AgGa4Y2Zn3 (P-4m2, No. 115) was studied in DFT (r2SCAN), where its theoretical band gap equals 0.00 eV.
CdCs2S4Zr (Fddd, No. 70) was studied in hybrid DFT (HSE06), where its theoretical band gap equals 3.95 eV.
Within optB88-vdW, NbIr3 (Pm-3m) is found to have a theoretical band gap of 0.00 eV.
Mn2SnTe4 (Cmmm, No. 65) was studied in hybrid DFT (HSE06) (remark: not the ground state), where its theoretical band gap equals 0.00 eV.
GaAl2NP2 (Imm2) was studied in DFT-PBEsol, where its theoretical band gap equals 0.37 eV.
Within hybrid DFT (HSE06), IrLaO6Sr2 (C2/m, No. 12) is found to have a theoretical band gap of 1.44 eV.
SiS2F12 (R-3) was studied in hybrid DFT (HSE06), where its theoretical band gap equals 6.90 eV.
SnPt2S4Se2 (P3m1) was studied in HSE06+D3, where its theoretical band gap equals 1.24 eV.
Zn3PbTe4 (P-43m) was studied in WC (remark: doubtful: so small a gap may close between the k-points), where its theoretical band gap equals 0.02 eV.
Within DFT (r2SCAN), GaIn2Sn (Fm-3m, No. 225) is found to have a theoretical band gap of 0.00 eV.
Cl8I2Os (C2/m, No. 12) was studied in r²SCAN+rVV10, where its theoretical band gap equals 0.00 eV.
C12H22BN (P21) was studied in r²SCAN+rVV10, where its theoretical band gap equals 6.67 eV.
Within hybrid DFT (HSE06), NaSnBr3 (sodium tin bromide) (Cmc21, No. 36) is found to have a theoretical band gap of 3.01 eV.
Within M11, AgInTe2 (I-42d) is found to have a theoretical band gap of 5.04 eV. In the lab, it shows a band gap of 0.96 eV (chalcopyrite).
Within hybrid DFT (HSE06), CuMn5Te8 (F-43m, No. 216) is found to have a theoretical band gap of 0.00 eV.
Within hybrid DFT (HSE06), AsLaPt (I41md, No. 109) (-1.5% equibiaxial strain in (110)) is found to have a theoretical band gap of 0.00 eV.
Within hybrid DFT (HSE06), Co2MnO8P2 (P21/c, No. 14) is found to have a theoretical band gap of 4.51 eV.
Within hybrid DFT (HSE06), AlAs2Ga (P3m1, No. 156) (+0.5% equibiaxial strain in (0001)) is found to have a theoretical band gap of 1.53 eV.
Within hybrid DFT (HSE06), BiMnFeAmO6 (P21) is found to have a theoretical band gap of 1.20 eV.
Cl5Hg7InS6 (P-1, No. 2) (based on the r²SCAN-rVV10 crystal structure) was studied in PBE0, where its theoretical band gap equals 3.18 eV. Experiment gives Cl5Hg7InS6 (triclinic) a band gap of 2.54 eV.
BaCaO6Os (P312, No. 149) was studied in hybrid DFT (HSE06), where its theoretical band gap equals 2.46 eV.
Within DFT (r2SCAN), Ba2Ni (P42/mnm, No. 136) is found to have a theoretical band gap of 0.00 eV.
AcLiO5Pu (C2/c, No. 15) was studied in DFT (r2SCAN), where its theoretical band gap equals 0.99 eV.
AcCuP2Zn (P3m1, No. 156) was studied in hybrid DFT (HSE06), where its theoretical band gap equals 0.60 eV.